r2SCAN meta-GGA predicts that NbCo2P3 (space group P-6m2) has a formation enthalpy of -0.7 eV atom⁻¹.

GGA-PBE predicts that Pd/Rh(100) (T = 425 K, F = 0.5 ML/s) has an adatom diffusion barrier on a flat terrace of 0.725 eV and a downward interlayer diffusion barrier of 0.814 eV.

r2SCAN meta-GGA gives Sr2CrRuO6 (space group C2/m, monoclinic) a magnetization M of 0.0 μB per atom.

r²SCAN+rVV10 gives Cs2In3 (space group I4/mmm, tetragonal) a ρ of 5.15 g/cm³, an energy relative to competing phases of -30 meV/atom and a cohesive energy (E_coh) of 2.21 eV atom⁻¹.

GGA-PBEsol gives Hf3CN2 (space group P21/m) a calculated VBM–CBM gap of 0.0 eV.

GGA-PBE gives EuRe2Ru2B4 (space group P-4, tetragonal) a ρ of 11.04 g/cm³, an energy relative to competing phases of 35 meV/atom, a cohesive energy (E_coh) of 6.57 eV atom⁻¹ and an electronic DOS g(EF) of 0.46 per eV per atom.

r²SCAN, averaged at 300 K gives Li2PbGeS4 (space group I-42m, tetragonal) a direction-averaged hole mass of 0.63 m_e.

r²SCAN+rVV10 predicts that Y5As2O10(N3) (space group C2/m) has a ρ of 4.99 g/cm³, an energy relative to competing phases of 43 meV/atom and a cohesive energy (E_coh) of 6.26 eV atom⁻¹.

GGA-PBE predicts that Sr2CaN6 (space group C2/m, monoclinic) has a ρ of 3.77 g/cm³, an energy relative to competing phases of 6 meV/atom, a cohesive energy (E_coh) of 4.56 eV atom⁻¹ and an electronic DOS g(EF) of 0.50 per eV per atom.

GGA-PBEsol gives CaMg2SbAs (space group P-3m1, trigonal) ((2,2) superlattice) (remark: doubtful) a ⟨ε∞⟩ of 10.12, an average κL at room temperature of 3.520 W/(m·K), a κL perpendicular to c at room temperature of 3.694 W/(m·K), a c-axis component of the lattice thermal conductivity tensor at room temperature of 3.172 W/(m·K), an isotopically pure lattice thermal conductivity κ_pure at room temperature, averaged over x, y and z of 3.550 W/(m·K) and a n∞ (orientational average) of 3.181.

r²SCAN+rVV10 predicts that Hf3As4P2S6 (space group C2/m, monoclinic) has a formation enthalpy of -1.1 eV atom⁻¹.

PBEsol+DMFT at 600 K with a fixed double counting, paramagnetic gives MnFeCoPt (space group F-43m, cubic) (double counting: fixed, kelvin: 600) a calculated paramagnetic-phase band gap from dynamical mean-field theory of 0.0 eV, a max. long-lived local moment mz (DMFT, PM phase) of 3.7 Bohr magnetons and a maximum instantaneous local moment along a single axis (DMFT) of 3.88 Bohr magnetons.

r²SCAN+rVV10 predicts that K2Ti6O12S (space group C2/m, monoclinic) has a calculated VBM–CBM gap of 2.3 eV.

GGA-PBE predicts that BaCu2S2 (space group I4/mmm) has a ρ of 5.64 g/cm³, an energy relative to competing phases of 19 meV/atom and a cohesive energy (E_coh) of 3.95 eV atom⁻¹.

r²SCAN+rVV10 gives K2CuAuI4 (space group Fmm2, orthorhombic) a magnetization M of 0.0 μB per atom.

r²SCAN+rVV10 gives Ca2PdH4 (space group I4/mmm, tetragonal) a largest principal plasma frequency of 4.03 eV and a plasma frequency anisotropy (ωp,max − ωp,min) of 2.35 eV.